tetragonal Ba2Ca2SbBiS (#107) / HSE03 / theoretical bandgap energy 0.9 eV